Simulation summary

Crystal	Space group	Case	Theory	Result
NbP (niobium monophosphide)	P-6m2	-	r²SCAN	mean Bader effective charge Q_B of Nb 1.23 e; mean Bader effective charge Q_B of P -1.23 e
montroydite (HgO)	Pnma	-1.6% biaxial strain in the (010) plane	rev-vdW-DF2	electron effective mass m* 0.85 m_e
Sc2FeCuCo4C2	I4/mmm	pressure: 4 GPa	r²SCAN	mean atomic volume 11 A^3/atom
Mg15Zr	P-6m2	-	r²SCAN	Zr 4d PDOS at E_F (states/eV/Zr atom) 1.91
Hf2Co6B	Fm-3m	-	PBEsol+DMFT	largest lasting magnetic moment of any d shell in the paramagnetic regime 0.259 μB; largest instantaneous d-shell magnetic moment 1.423 μB; quasiparticle mass renormalization 1.561
CsPN2	C2/c	-	r²SCAN	hull distance 0.0 meV per atom; cohesive energy of the solid 4.09 eV atom⁻¹; theoretical density 4.02 g/cm^3
LiAg3Np2S6	C2/m	-	r²SCAN	hull distance 42 meV per atom; cohesive energy of the solid 4.19 eV atom⁻¹; theoretical density 6.60 g/cm^3; formation enthalpy with spin-orbit coupling -1.100 eV atom⁻¹
Ta5Ga	Cmmm	-	r²SCAN	elastic shear modulus 65.0 GPa; Young's modulus E 175 GPa; lateral contraction ratio ν 0.35; theoretical density 15.4 g/cm^3; bulk modulus −V(∂P/∂V) 193 GPa; elastic anisotropy (universal index) 0.67